{"formula": "Sr2MgZn2", "sg": "C2/c", "xc": "r2SCAN", "plasma energy [eV]": 3.03, "Fermi velocity vF (rms) [×10⁵ m/s]": 3.52, "ρλ [×10⁻¹⁶ Ω m²]": 21.2, "lowest plasma frequency ωp [eV]": 2.62, "plasma frequency along the direction where it is highest [eV]": 3.40, "figure of merit ρλ along the optimal transport axis [×10⁻¹⁶ Ω m²]": 19.0}
{"formula": "potassium cerium tin selenide (K3Ce3SnSe8)", "sg": "R-3m", "xc": "r2SCAN+rVV10", "plasma energy [eV]": 1.20, "Fermi velocity vF (rms) [×10⁵ m/s]": 1.24, "ρλ [×10⁻¹⁶ Ω m²]": 113, "lowest plasma frequency ωp [eV]": 0.25, "plasma frequency along the direction where it is highest [eV]": 1.45, "figure of merit ρλ along the optimal transport axis [×10⁻¹⁶ Ω m²]": 76.8}
{"formula": "titanium iron antimonide (TiFeSb)", "sg": "F-43m", "xc": "r2SCAN", "plasma energy [eV]": 3.17, "Fermi velocity vF (rms) [×10⁵ m/s]": 4.15, "ρλ [×10⁻¹⁶ Ω m²]": 20.8, "transport spin polarization [%]": -92}
{"formula": "Pu5Os3", "sg": "I4/mcm", "xc": "r2SCAN", "plasma energy [eV]": 2.08, "Fermi velocity vF (rms) [×10⁵ m/s]": 1.50, "ρλ [×10⁻¹⁶ Ω m²]": 23.8, "lowest plasma frequency ωp [eV]": 1.93, "plasma frequency along the direction where it is highest [eV]": 2.15, "figure of merit ρλ along the optimal transport axis [×10⁻¹⁶ Ω m²]": 23.7}
{"formula": "yttrium scandium tin nitride (YSc2SnN)", "sg": "P4/mmm", "xc": "r2SCAN", "plasma energy [eV]": 3.73, "Fermi velocity vF (rms) [×10⁵ m/s]": 3.85, "ρλ [×10⁻¹⁶ Ω m²]": 13.9, "lowest plasma frequency ωp [eV]": 3.70, "plasma frequency along the direction where it is highest [eV]": 3.80, "figure of merit ρλ along the optimal transport axis [×10⁻¹⁶ Ω m²]": 13.3}
{"formula": "intermetallic ZrCo2Zn", "sg": "Fm-3m", "xc": "r2SCAN", "plasma energy [eV]": 3.28, "Fermi velocity vF (rms) [×10⁵ m/s]": 3.77, "ρλ [×10⁻¹⁶ Ω m²]": 18.6}
{"formula": "LaYNiPd", "sg": "Amm2", "xc": "r2SCAN", "plasma energy [eV]": 4.13, "Fermi velocity vF (rms) [×10⁵ m/s]": 4.76, "ρλ [×10⁻¹⁶ Ω m²]": 14.2, "lowest plasma frequency ωp [eV]": 3.25, "plasma frequency along the direction where it is highest [eV]": 4.69, "figure of merit ρλ along the optimal transport axis [×10⁻¹⁶ Ω m²]": 11.3}
{"formula": "zirconium manganese germanide (ZrMnGe2)", "sg": "P4/nmm", "xc": "r2SCAN", "plasma energy [eV]": 2.28, "Fermi velocity vF (rms) [×10⁵ m/s]": 3.21, "ρλ [×10⁻¹⁶ Ω m²]": 33.3, "lowest plasma frequency ωp [eV]": 2.16, "plasma frequency along the direction where it is highest [eV]": 2.34, "figure of merit ρλ along the optimal transport axis [×10⁻¹⁶ Ω m²]": 32.0}
{"formula": "Y3NbN4", "sg": "Cmmm", "xc": "r2SCAN", "plasma energy [eV]": 4.60, "Fermi velocity vF (rms) [×10⁵ m/s]": 6.70, "ρλ [×10⁻¹⁶ Ω m²]": 16.4, "lowest plasma frequency ωp [eV]": 4.23, "plasma frequency along the direction where it is highest [eV]": 4.93, "figure of merit ρλ along the optimal transport axis [×10⁻¹⁶ Ω m²]": 14.7}
{"formula": "intermetallic CaLa2Cu", "sg": "Cmcm", "xc": "r2SCAN", "plasma energy [eV]": 2.47, "Fermi velocity vF (rms) [×10⁵ m/s]": 2.88, "ρλ [×10⁻¹⁶ Ω m²]": 24.5, "lowest plasma frequency ωp [eV]": 2.09, "plasma frequency along the direction where it is highest [eV]": 2.75, "figure of merit ρλ along the optimal transport axis [×10⁻¹⁶ Ω m²]": 20.9}
{"formula": "intermetallic Sr2Pd2Zn", "sg": "Immm", "xc": "r2SCAN", "plasma energy [eV]": 4.67, "Fermi velocity vF (rms) [×10⁵ m/s]": 6.64, "ρλ [×10⁻¹⁶ Ω m²]": 15.6, "lowest plasma frequency ωp [eV]": 3.94, "plasma frequency along the direction where it is highest [eV]": 5.44, "figure of merit ρλ along the optimal transport axis [×10⁻¹⁶ Ω m²]": 12.3}
{"formula": "lanthanum rhodium silver carbide (La2RhAgC)", "sg": "P4/mmm", "xc": "r2SCAN", "plasma energy [eV]": 3.82, "Fermi velocity vF (rms) [×10⁵ m/s]": 5.71, "ρλ [×10⁻¹⁶ Ω m²]": 20.0, "lowest plasma frequency ωp [eV]": 3.65, "plasma frequency along the direction where it is highest [eV]": 4.12, "figure of merit ρλ along the optimal transport axis [×10⁻¹⁶ Ω m²]": 17.9}
{"formula": "hafnium gold aluminum nitride (Hf4AuAlN2)", "sg": "P-6m2", "xc": "r2SCAN", "plasma energy [eV]": 3.60, "Fermi velocity vF (rms) [×10⁵ m/s]": 5.08, "ρλ [×10⁻¹⁶ Ω m²]": 20.4, "lowest plasma frequency ωp [eV]": 2.01, "plasma frequency along the direction where it is highest [eV]": 4.18, "figure of merit ρλ along the optimal transport axis [×10⁻¹⁶ Ω m²]": 15.5}
{"formula": "intermetallic Pt8ZnAl2", "sg": "C2/m", "xc": "r2SCAN", "plasma energy [eV]": 3.47, "Fermi velocity vF (rms) [×10⁵ m/s]": 3.41, "ρλ [×10⁻¹⁶ Ω m²]": 16.2, "lowest plasma frequency ωp [eV]": 3.14, "plasma frequency along the direction where it is highest [eV]": 3.94, "figure of merit ρλ along the optimal transport axis [×10⁻¹⁶ Ω m²]": 13.7}
{"formula": "Mg2Pd8Sb", "sg": "C2/m", "xc": "r2SCAN", "plasma energy [eV]": 4.25, "Fermi velocity vF (rms) [×10⁵ m/s]": 5.39, "ρλ [×10⁻¹⁶ Ω m²]": 16.1, "lowest plasma frequency ωp [eV]": 3.66, "plasma frequency along the direction where it is highest [eV]": 4.94, "figure of merit ρλ along the optimal transport axis [×10⁻¹⁶ Ω m²]": 12.5}
{"formula": "tungsten molybdenum aluminum germanide (W2MoAl4Ge2)", "sg": "C2", "xc": "r2SCAN", "plasma energy [eV]": 2.68, "Fermi velocity vF (rms) [×10⁵ m/s]": 3.83, "ρλ [×10⁻¹⁶ Ω m²]": 29.2, "lowest plasma frequency ωp [eV]": 2.14, "plasma frequency along the direction where it is highest [eV]": 3.25, "figure of merit ρλ along the optimal transport axis [×10⁻¹⁶ Ω m²]": 20.9}